Task: estimate the r2SCAN result for monoclinic RuY6Se5 [No. 12].
Answer: yttrium 4d density of states at the Fermi energy per eV per yttrium atom 0.69, ruthenium 4d density of states at the Fermi energy per eV per ruthenium atom 0.20 and selenium 4p density of states at the Fermi energy per eV per selenium atom 0.056

Q: What does r2SCAN give for tetragonal Ga4Zn3Ba [No. 123]?
A: The barium 5d density of states at the Fermi energy per eV per barium atom is 0.59, the zinc 3d density of states at the Fermi energy per eV per zinc atom is 0.014, the gallium 4s density of states at the Fermi energy per eV per gallium atom is 0.054 and the gallium 4p density of states at the Fermi energy per eV per gallium atom is 0.40.

Q: What does r2SCAN give for Ag2AsS3 [Imm2]?
A: The silver 4d density of states at the Fermi energy per eV per silver atom is 0.17, the arsenic 4s density of states at the Fermi energy per eV per arsenic atom is 0.076, the arsenic 4p density of states at the Fermi energy per eV per arsenic atom is 0.13 and the sulfur 3p density of states at the Fermi energy per eV per sulfur atom is 0.30.

Q: What does r2SCAN give for trigonal Ru2ScSr3O9 [No. 164]?
A: The strontium 4d density of states at the Fermi energy per eV per strontium atom is 0.020, the scandium 3d density of states at the Fermi energy per eV per scandium atom is 0.051, the ruthenium 4d density of states at the Fermi energy per eV per ruthenium atom is 0.75 and the oxygen 2p density of states at the Fermi energy per eV per oxygen atom is 0.075.

Task: estimate the r2SCAN result for rhombohedral TaZr3Y3N8 [No. 166].
Answer: yttrium 4d density of states at the Fermi energy per eV per yttrium atom 0.24, zirconium 4d density of states at the Fermi energy per eV per zirconium atom 0.35, tantalum 5d density of states at the Fermi energy per eV per tantalum atom 0.13 and nitrogen 2p density of states at the Fermi energy per eV per nitrogen atom 0.057

Task: estimate the r2SCAN result for tetragonal Au4CuSc [No. 123].
Answer: scandium 3d density of states at the Fermi energy per eV per scandium atom 0.60, copper 3d density of states at the Fermi energy per eV per copper atom 0.12 and gold 5d density of states at the Fermi energy per eV per gold atom 0.062

Q: What does r2SCAN give for hexagonal Cr30U2P19 [No. 174]?
A: The uranium 6d density of states at the Fermi energy per eV per uranium atom is 0.30, the uranium 5f density of states at the Fermi energy per eV per uranium atom is 1.54, the chromium 3d density of states at the Fermi energy per eV per chromium atom is 0.68 and the phosphorus 3p density of states at the Fermi energy per eV per phosphorus atom is 0.11.

Task: estimate the r2SCAN result for MgPd12Ag3 [P4/mmm].
Answer: palladium 4d density of states at the Fermi energy per eV per palladium atom 1.25 and silver 4d density of states at the Fermi energy per eV per silver atom 0.080

Task: estimate the r2SCAN result for tetragonal Nb3As [No. 86].
Answer: niobium 4d density of states at the Fermi energy per eV per niobium atom 0.69, arsenic 4s density of states at the Fermi energy per eV per arsenic atom 0.009 and arsenic 4p density of states at the Fermi energy per eV per arsenic atom 0.087

Q: What does r2SCAN give for tetragonal CuNi2FeN [No. 123]?
A: The iron 3d density of states at the Fermi energy per eV per iron atom is 0.51, the nickel 3d density of states at the Fermi energy per eV per nickel atom is 0.76, the copper 3d density of states at the Fermi energy per eV per copper atom is 0.13 and the nitrogen 2p density of states at the Fermi energy per eV per nitrogen atom is 0.16.

Q: What does r2SCAN give for monoclinic Rh2Y6C [No. 14]?
A: The yttrium 4d density of states at the Fermi energy per eV per yttrium atom is 0.69, the rhodium 4d density of states at the Fermi energy per eV per rhodium atom is 0.23 and the carbon 2p density of states at the Fermi energy per eV per carbon atom is 0.15.

Q: What does r2SCAN give for tetragonal AlRu2Ge [No. 123]?
A: The ruthenium 4d density of states at the Fermi energy per eV per ruthenium atom is 0.78, the aluminum 3p density of states at the Fermi energy per eV per aluminum atom is 0.096, the germanium 4s density of states at the Fermi energy per eV per germanium atom is 0.050 and the germanium 4p density of states at the Fermi energy per eV per germanium atom is 0.10.

Q: What does r2SCAN give for monoclinic Hf6As2S [No. 12]?
A: The hafnium 5d density of states at the Fermi energy per eV per hafnium atom is 0.82, the arsenic 4s density of states at the Fermi energy per eV per arsenic atom is 0.020, the arsenic 4p density of states at the Fermi energy per eV per arsenic atom is 0.093 and the sulfur 3p density of states at the Fermi energy per eV per sulfur atom is 0.060.

Task: estimate the r2SCAN result for VMoRh2 [P4/mmm].
Answer: vanadium 3d density of states at the Fermi energy per eV per vanadium atom 1.17, molybdenum 4d density of states at the Fermi energy per eV per molybdenum atom 0.96 and rhodium 4d density of states at the Fermi energy per eV per rhodium atom 0.42

Task: estimate the r2SCAN result for orthorhombic CuCa3 [No. 62].
Answer: calcium 3d density of states at the Fermi energy per eV per calcium atom 0.66 and copper 3d density of states at the Fermi energy per eV per copper atom 0.046

Q: What does r2SCAN give for rhombohedral Sc8SbAs3Te4 [No. 166]?
A: The scandium 3d density of states at the Fermi energy per eV per scandium atom is 0.82, the antimony 5s density of states at the Fermi energy per eV per antimony atom is 0.003, the antimony 5p density of states at the Fermi energy per eV per antimony atom is 0.073, the arsenic 4s density of states at the Fermi energy per eV per arsenic atom is 0.005, the arsenic 4p density of states at the Fermi energy per eV per arsenic atom is 0.046 and the tellurium 5s density of states at the Fermi energy per eV per tellurium atom is 0.004.

Q: What does r2SCAN give for tetragonal AlRh2Ca [No. 123]?
A: The calcium 3d density of states at the Fermi energy per eV per calcium atom is 0.19, the rhodium 4d density of states at the Fermi energy per eV per rhodium atom is 0.38 and the aluminum 3p density of states at the Fermi energy per eV per aluminum atom is 0.27.

Task: estimate the r²SCAN+rVV10 result for monoclinic SnY4Sb2Se [No. 10].
Answer: yttrium 4d density of states at the Fermi energy per eV per yttrium atom 0.17, tin 5s density of states at the Fermi energy per eV per tin atom 0.001, tin 5p density of states at the Fermi energy per eV per tin atom 0.24, antimony 5s density of states at the Fermi energy per eV per antimony atom 0.001, antimony 5p density of states at the Fermi energy per eV per antimony atom 0.090 and selenium 4p density of states at the Fermi energy per eV per selenium atom 0.025

Task: estimate the r2SCAN result for orthorhombic GaRuY [No. 62].
Answer: yttrium 4d density of states at the Fermi energy per eV per yttrium atom 0.66, ruthenium 4d density of states at the Fermi energy per eV per ruthenium atom 0.81, gallium 4s density of states at the Fermi energy per eV per gallium atom 0.047 and gallium 4p density of states at the Fermi energy per eV per gallium atom 0.46

Q: What does r2SCAN give for tetragonal Ga2AgCa6 [No. 136]?
A: The calcium 3d density of states at the Fermi energy per eV per calcium atom is 0.27, the silver 4d density of states at the Fermi energy per eV per silver atom is 0.012, the gallium 4s density of states at the Fermi energy per eV per gallium atom is 0.018 and the gallium 4p density of states at the Fermi energy per eV per gallium atom is 0.28.

Task: estimate the r2SCAN result for Mg2Ni12P7 [P-6].
Answer: nickel 3d density of states at the Fermi energy per eV per nickel atom 0.72 and phosphorus 3p density of states at the Fermi energy per eV per phosphorus atom 0.50

Q: What does r²SCAN+rVV10 give for hexagonal MoTaSe2S2 [No. 187]?
A: The tantalum 5d density of states at the Fermi energy per eV per tantalum atom is 1.40, the molybdenum 4d density of states at the Fermi energy per eV per molybdenum atom is 0.24, the selenium 4p density of states at the Fermi energy per eV per selenium atom is 0.054 and the sulfur 3p density of states at the Fermi energy per eV per sulfur atom is 0.20.

Q: What does r2SCAN give for orthorhombic Cu3Si [No. 65]?
A: The copper 3d density of states at the Fermi energy per eV per copper atom is 0.085 and the silicon 3p density of states at the Fermi energy per eV per silicon atom is 0.30.

Task: estimate the r2SCAN result for tetragonal Al4Ga3Ca [No. 123].
Answer: calcium 3d density of states at the Fermi energy per eV per calcium atom 0.11, gallium 4s density of states at the Fermi energy per eV per gallium atom 0.066, gallium 4p density of states at the Fermi energy per eV per gallium atom 0.14 and aluminum 3p density of states at the Fermi energy per eV per aluminum atom 0.11